Calculated properties

r2SCAN+rVV10 predicts that Rb2TiSe2S [P-1] has an effective mass of holes in a direction inclined at 14° to [11−1] of 2.6 m₀, an effective mass of holes in a direction inclined at 13° to [011] of 5.5 m₀ and an effective mass of holes at 19° to the bc-plane normal of 10 m₀.
r2SCAN meta-GGA gives Tl2U3HfO12 [R-3m] a hole effective mass in the ab plane of 6.4 m₀ and a hole eff. mass (c direction) of 1.8 m₀.
r2SCAN+U predicts that Ni3Mo2O8(SeO3) [P-1] has a hole mass mh at 11° off the b-axis of 1.6 m₀, an effective mass of holes in a direction inclined at 4° to [1−11] of 4.7 m₀ and an effective mass of holes in a direction inclined at 27° to [10−1] of 43 m₀.
r2SCAN+rVV10 predicts that CsAgBeCl4 [P2_1/m] has an a-axis hole mass mh,a of 0.95 m₀ and a hole eff. mass (b direction) of 5.5 m₀.
r2SCAN meta-GGA predicts that anduoite (RuAs2) has an a-axis hole mass mh,a of 0.35 m₀, a hole eff. mass (b direction) of 0.41 m₀ and a hole eff. mass (c direction) of 0.41 m₀.
r2SCAN+rVV10 predicts that CdBrF [P2_1/m] has a hole eff. mass (b direction) of 0.43 m₀, an effective mass of holes in a direction inclined at 5° to [101] of 4.5 m₀ and an effective mass of holes in a direction inclined at 6° to [10−1] of 33 m₀.
r2SCAN+U gives Rb2Co3F8 [C2/m] a hole effective mass at 3° from the c axis of 8.8 m₀, a hole eff. mass (b direction) of 11 m₀ and an effective mass of holes at 3° to the bc-plane normal of 48 m₀.
r2SCAN meta-GGA predicts that YOsH5 [Cmcm] has a hole eff. mass (c direction) of 0.53 m₀, an a-axis hole mass mh,a of 4.6 m₀ and a hole eff. mass (b direction) of 18 m₀.
r2SCAN meta-GGA predicts that YCuGeSe3 [Cmcm] has an a-axis hole mass mh,a of 0.38 m₀, a hole eff. mass (c direction) of 1.2 m₀ and a hole eff. mass (b direction) of 41 m₀.
r2SCAN+rVV10 gives TaWSe4 [Pm] a hole effective mass at 2° from the a axis of 0.54 m₀, a hole eff. mass (b direction) of 1.3 m₀ and a hole mass 2° off the ab-plane normal of 5.3 m₀.
r2SCAN meta-GGA gives LaAg2BiO2Se2 [P4mm] a hole effective mass in the ab plane of 0.62 m₀ and a hole eff. mass (c direction) of 21 m₀.
r2SCAN+rVV10 predicts that BaGaAlTe4 [P4/nbm] has a hole effective mass in the ab plane of 0.79 m₀ and a hole eff. mass (c direction) of 0.83 m₀.
r2SCAN+rVV10 predicts that CsAuBr2Cl [I4/mmm] has a hole effective mass in the ab plane of 0.12 m₀ and a hole eff. mass (c direction) of 1.2 m₀.
r2SCAN+U+rVV10 gives CdI2-type VCl2 [P-3m1] a hole effective mass in the ab plane of 9.0 m₀ and a hole eff. mass (c direction) of 48 m₀.
r2SCAN meta-GGA predicts that Lu3Mg2VS8 [R-3m] has a hole effective mass in the ab plane of 5.5 m₀ and a hole eff. mass (c direction) of 4.9 m₀.
r2SCAN meta-GGA gives CaAg2SiS4 [I222] a hole eff. mass (c direction) of 0.32 m₀, an a-axis hole mass mh,a of 0.32 m₀ and a hole eff. mass (b direction) of 1.1 m₀.